| Formula | Symmetry | Case | Theory | Cubic anharmonic force as a percentage of the harmonic force at classical thermal displacements | Percent 4-phonon contribution to τ⁻¹ of heat-carrying phonons | Percentage contribution of tunneling to thermal conductivity |
|---|---|---|---|---|---|---|
| Mg$_{2}$AlTaN$_{4}$ | Pmn2$_{1}$, no. 31 | at T = 300 K | r2SCAN | 14 | 2 | 0.00 |